{"compound": "Sn2Ca6Ge(0001)", "space_group": "P-62m, No. 189", "system": "Ca3Ge-terminated, with Ca3Sn2 beneath", "method": "r2SCAN", "electron work function [eV]": 2.33}
{"compound": "SnAgNb4C2(11-20)", "space_group": "P-6m2, No. 187", "system": "6.3 Å film", "method": "LDA", "electron work function [eV]": 4.02}
{"compound": "CoFe5(100)", "space_group": "Cmmm, No. 65", "method": "r2SCAN", "electron work function [eV]": 4.88}
{"compound": "Ag5PtLa6(001)", "space_group": "Cmmm, No. 65", "system": "terminated by 3 La, with PtAg2 beneath", "method": "r2SCAN", "electron work function [eV]": 3.00}
{"compound": "InNi2Sc6(110)", "space_group": "Immm, No. 71", "system": "no spin", "method": "r2SCAN", "electron work function [eV]": 3.72}
{"compound": "L21 GaTaNi2(110)", "system": "no spin", "method": "r2SCAN", "electron work function [eV]": 4.54}
{"compound": "Cr3Si-type Nb3Si(111)", "method": "PBEsol", "electron work function [eV]": 3.81}
{"compound": "Ti3CO2(111)", "space_group": "Fddd, No. 70", "system": "TiO-terminated, with O beneath", "method": "r2SCAN", "electron work function [eV]": 4.07}
{"compound": "V5NbC3(010)", "space_group": "C2/m, No. 12", "method": "r2SCAN", "electron work function [eV]": 3.45}
{"compound": "RhNi4La(001)", "space_group": "Cmmm, No. 65", "system": "LaNi2-terminated, with Ni2Rh beneath", "method": "r2SCAN", "electron work function [eV]": 3.63}
{"compound": "Y2C (diyttrium carbide)", "system": "(11-20)-oriented film, about 7 Å thick, with Lu for the outermost Y", "method": "LDA", "electron work function [eV]": 3.10}
{"compound": "PrV2Al20", "space_group": "Fd-3m", "system": "(111) surface, ending in Pr over 3 Al", "method": "r2SCAN", "electron work function [eV]": 3.55}
{"compound": "Y5Ge3C(0001)", "space_group": "P63/mcm, No. 193", "system": "terminated by a half layer of Y2C, with Y3Ge3 beneath", "method": "r2SCAN", "electron work function [eV]": 2.48}
{"compound": "Cr3Si-type V3Ge(110)", "system": "terminated by a half layer of Ge, with V beneath", "method": "r2SCAN", "electron work function [eV]": 4.51}
{"compound": "Tm3S4(100)", "space_group": "Cmmm, No. 65", "method": "r2SCAN+rVV10", "electron work function [eV]": 3.60}
{"compound": "CuHfSi(210)", "space_group": "Pnma, No. 62", "method": "r2SCAN", "electron work function [eV]": 4.33}
{"compound": "Mo2Tm2C3(001)", "space_group": "C2/m, No. 12", "system": "Tm-terminated, with C beneath", "method": "r2SCAN", "electron work function [eV]": 3.15}
{"compound": "titanium tin carbide MAX phase(10-10)", "system": "terminated by Sn (out of Ti2Sn), with 2 Ti (out of Ti2Sn) and 2 C beneath", "method": "r2SCAN", "electron work function [eV]": 3.94}
{"compound": "ZnRh2Ge(111)", "space_group": "Fm-3m, No. 225", "system": "Rh-terminated, with Ge beneath", "method": "r2SCAN", "electron work function [eV]": 4.61}
{"compound": "NiYSi2(100)", "space_group": "Cmcm, No. 63", "system": "NiYSi2-terminated, with NiYSi2 beneath", "method": "r2SCAN", "electron work function [eV]": 4.20}
{"compound": "Ca5PdAg4", "space_group": "P4/mmm", "system": "(101) surface, 3.5 Å film", "method": "PBEsol", "electron work function [eV]": 3.15}
{"compound": "Ca2La2In2N", "space_group": "I4/mmm", "system": "(116) surface", "method": "r2SCAN", "electron work function [eV]": 2.53}
{"compound": "TlMg2Li(111)", "space_group": "Fm-3m, No. 225", "system": "Mg-terminated, with Tl beneath", "method": "r2SCAN", "electron work function [eV]": 3.37}
{"compound": "AuV(010)", "space_group": "P21/m, No. 11", "system": "6.9 Å film", "method": "PBEsol", "electron work function [eV]": 4.32}